Simulation summary

According to r2SCAN+rVV10, TiTa2Se6 (titanium tantalum selenide) (C2/m) has an E_exf per unit area of 21.3 meV/Å^2, an energy cost per atom of exfoliating a layer of 75 meV per atom, an exfoliation energy relative to a lower-energy bulk stacking of 23.1 meV/Å^2, a single-layer electronic density of states at the Fermi energy of 0.45 per eV per atom and a monolayer WF of 4.96 eV.
According to r²SCAN, a complex of a substitutional Sn dopant and F in an interstitial position in Ge has a (−/+) transition level above the valence band of -0.14 eV.
According to r2SCAN with HSE06 band edges, Cl on O's site in delafossite LaCuO2 (R-3m) (in the growth that favours it most) has a formation energy (charge +1, Fermi level at VBM) of 0.28 eV.
According to r2SCAN+rVV10, Cs2UTe4 (cesium uranium telluride) (I4/mmm) has a convex hull distance ΔE_hull of 120 meV per atom, a cohesive energy (E_coh) of 3.48 eV atom⁻¹, a density of 5.18 g/cm3 and a heat of formation with spin-orbit effects included of -1.000 eV atom⁻¹.
According to r2SCAN+rVV10, InAl2Sb3 (indium aluminum antimonide) (Cc) has a mean In Bader volume of 26.7 Å^3, a mean Al Bader volume of 10.3 Å^3 and a mean Sb Bader volume of 45.9 Å^3.
According to r2SCAN with spin–orbit coupling, ordered Mg0.5Hg0.5Te (R3m) (remark: The undoped crystal's own electrons and holes change the coefficient by 10 μV/K or more up to 10¹⁸ per cm³ at 600 K and up to 10¹⁹ at 900 K, and the second set's often at heavier doping and lower temperature too. Those values, of which some even have their sign reversed, hang on the gap, and on giving electrons and holes the same relaxation time. r2SCAN usually makes a gap too narrow. HSE06 gives these bands a gap of 0.74 eV) has an undoped Seebeck coefficient at 300 K of -458 uV/K, an undoped Seebeck coefficient at 600 K of -261 uV/K and an undoped Seebeck coefficient at 900 K of -182 uV/K.
At the r²SCAN level, Na2PbNpS4 (sodium lead neptunium sulfide) (P2/m) shows an electron effective mass for density of states calculations of 16 m0, a NC (300 K) of 1.6e+21 cm⁻³, an energy of the next same-spin conduction band above the lowest conduction band of 0.03 eV, a hole mass of 0.96 m0, a hole density-of-states effective mass of 1.4 m0 and a Nv at 300 K of 4.2e+19 cm⁻³.
At the r²SCAN level, Hg3Zn3Se4Te2 (Cm) shows an enthalpy of formation of -0.4 eV atom⁻¹.
At the GGA-PBEsol level, Y2NiAg intermetallic (Amm2) (+6.75% shear strain between [001] and [100]) shows a lowest optical phonon frequency at Γ (imaginary shown as negative) of 93.69 1/cm.
According to HSE, Ti2VS6 (titanium vanadium sulfide) (P-1) has a calculated electronic band gap of a single layer of 0.58 eV.
According to r2SCAN shifted to the HSE06 gap with spin–orbit coupling, Sr4GeTeI2 (P2/m) has a principal refractive index at 589 nm (15° from a) of 2.65, a refractive index nb at 589 nm of 2.49 and a refractive index at 589 nm at 34° to the c axis of 2.81.
According to r2SCAN with hybrid band edges, the a-Al0.7B0.3O1.5/4H-SiC interface (remark: a learned potential made the glass) has a ΔEv (4H-SiC relative to Al0.7B0.3O1.5) of 3.363 eV.
According to r²SCAN, LaMg4Ni intermetallic (Pmma) has a principal EFG component Vzz at the La site of -5.47 ×10²¹ V/m², a quadrupole asymmetry parameter for lanthanum of 0.25, a magnitude of e²qQ/h at the La site of 27.2 MHz, a highest pure quadrupole resonance frequency of lanthanum of 5.80 MHz, a principal EFG component Vzz at the Ni site of 6.19 ×10²¹ V/m² and a quadrupole asymmetry parameter for nickel of 0.07.
At the r²SCAN level, ordered Ga0.25Al0.75N (P-43m) shows a convex hull distance ΔE_hull of 20 meV per atom, a cohesive energy (E_coh) of 5.46 eV atom⁻¹ and a density of 4.03 g/cm3.
At the r2SCAN+rVV10 level, C16H12Cl2O2 (P-1) shows a n(C 2p) per atom summed over filled states of 2.7, a centre of gravity of the occupied C 2p states with respect to the top of the valence band of -4.52 eV, a n(H 1s) per atom summed over filled states of 0.7, a centre of gravity of the occupied H 1s states with respect to the top of the valence band of -5.63 eV, a n(O 2p) per atom summed over filled states of 4.5 and a centre of gravity of the occupied O 2p states with respect to the top of the valence band of -3.27 eV.
At the r²SCAN level, amorphous WNbNi (atomic ratio W:Nb:Ni = 50:32:18) (remark: a learned potential made the glass; some cells are partly ordered; not converged) shows an absolute thermoelectric power at 300 K of 0.8 uV/K.
At the r²SCAN level, TiNiAg intermetallic (I4mm) shows a calculated band gap of 0.0 eV.
At the r2SCAN+U+rVV10 level, K3NaMn2Cl9 (potassium sodium manganese chloride) (P-3m1) shows an enthalpy of formation of -1.8 eV atom⁻¹.
At the r²SCAN level, Cu2Te2O5Cl2 (P-4) shows a C16 of 6.5 GPa.
According to r²SCAN, Li15(NH)7(NH2) (Pc) has a mean Li Bader volume of 3.2 Å^3, a mean N Bader volume of 20.9 Å^3 and a mean H Bader volume of 4.3 Å^3.
At the r²SCAN level, a (1 1 1) slab of Ti3W3Be4Si2 (titanium tungsten beryllium silicide) (Amm2) shows a surface formation energy of 3.1 J/m².
At the r²SCAN level, Ni2IrZn intermetallic (Cmmm) shows a principal EFG component Vzz at the Ni site of -2.10 ×10²¹ V/m², a quadrupole asymmetry parameter for nickel of 0.65, a magnitude of e²qQ/h at the Ni site of 8.24 MHz, a highest pure quadrupole resonance frequency of nickel of 4.40 MHz, a principal EFG component Vzz at the Zn site of -4.32 ×10²¹ V/m² and a quadrupole asymmetry parameter for zinc of 0.94.
At the r2SCAN with HSE06 band edges level, a Cr-on-Mg substitution in ordered Mg0.125Zn0.875Se (F-43m) (in the growth that favours it most) shows a ΔHf (EF = E_VBM + Eg/2) of 0.77 eV.
According to r2SCAN+rVV10, C14H13F2N3O2S (P-1) has a convex hull distance ΔE_hull of 312 meV per atom, a cohesive energy (E_coh) of 4.89 eV atom⁻¹ and a density of 1.63 g/cm3.
According to WC+SOC, tetragonal VIr has an electronic DOS in a window of about ±0.2 eV centered on the Fermi energy of 1.098 states/eV per atom and a ⟨vF⟩ of 4.309 10⁵ m/s.
According to HSE, Fr2MnI6 (francium manganese iodide) (Fm-3m) has a maximum magnitude of the atomic-sphere moment μ(Mn) of 4.12 μ_B and a maximum magnitude of the atomic-sphere moment μ(I) of 0.14 μ_B.
At the rev-vdW-DF2 level, ZrTiTe4 (P2/m) (-1.2% biaxial strain in the (100) plane) shows a total energy per atom referenced to zero strain of 2.303 meV per atom and an average in-plane stress (tensile positive) of -1.056 GPa.
According to MGGAC, LiAs3O8 (C2/m) has a calculated minimum direct band gap of 2.359 eV.
According to r²SCAN, Fe2CuCo2NiCdGa (Pmm2) (1 + 1 superlattice) has a net spin moment of 1.1 μ_B/atom.
At the r²SCAN level, Sc3IrGaAl2Ge2 (Amm2) shows a plasma frequency of 2.78 eV, an rms band velocity at the Fermi level of 4.33 ×10⁵ m/s, a bulk resistivity × electron mean free path of 28.9 ×10⁻¹⁶ Ω m², a minimum unscreened plasma frequency of 2.61 eV, a ħω_p (max) of 3.02 eV and a ρ × λ (best axis) of 21.1 ×10⁻¹⁶ Ω m².
At the r²SCAN level, V3Cr2Ga2 intermetallic (C2/m) shows a plasma frequency of 1.85 eV, an rms band velocity at the Fermi level of 1.65 ×10⁵ m/s, a bulk resistivity × electron mean free path of 26.5 ×10⁻¹⁶ Ω m², a minimum unscreened plasma frequency of 1.17 eV, a ħω_p (max) of 2.42 eV and a ρ × λ (best axis) of 16.0 ×10⁻¹⁶ Ω m².
At the RPA@r2SCAN level, Hf3ZrB4 (Cm) shows an enthalpy of formation of -0.7 eV atom⁻¹.